Computed values

DFT-r2SCAN run on BeAl2S4 (Pmn21) finished: unit-cell volume (Z = 2) = 272.2 Å³
MACE-MPA-0 (machine-learned potential) run on NbRuCo4 (F-43m) finished: conventional cell volume = 297.4 Å³, number of formula units Z = 4, volume per atom = 12.39 Å³
DFT-PBEsol run on TiSi2O6 (C222) finished: volume of the conventional unit cell (18 atoms) = 285.9 Å³
r2SCAN+rVV10 run on LiMnAs (P4/nmm) finished: unit cell volume (Z = 2) = 102.7 Å³
GFN1-xTB (tight binding) run on ordered Bi4Te1.5Se0.5S (Pm) (remark: doubtful: it relaxed to a cell whose proportions differ from the given one's by over 8%) finished: unit cell volume = 397.1 Å³, number of atoms in the cell = 14
r2SCAN+rVV10 run on Cs2LiThBr6 (R-3m) finished: conventional cell volume (hexagonal axes, Z = 3) = 1042 Å³
DFT (LDA) run on CsLi2TeI (I4mm) finished: unit cell volume (Z = 2) = 306.3 Å³
DFT-r2SCAN run on FePS (P21/c) finished: volume of the unit cell = 156.1 Å³, number of formula units Z = 4